Task: estimate the r2SCAN+U result for NaSmCoWO6 in P21.
Answer: Neel temperature without 4f moments 9.9 K, mean field temperature without 4f moments 13 K, Curie Weiss temperature without 4f moments -13 K, magnon bandwidth 2.6 meV, fastest magnon speed 1.7 km/s and slowest magnon speed 1.0 km/s